{"compound": "platinum boride (Pt₂B)", "space_group": "P6₃/mmc, #194", "method": "r²SCAN", "crystal density [g/cm^3]": 17.36, "E_hull (compound itself excluded from the hull) [meV per atom]": 91, "atomization energy per atom [eV/atom]": 6.04, "electronic DOS g(EF) [per eV per atom]": 0.60}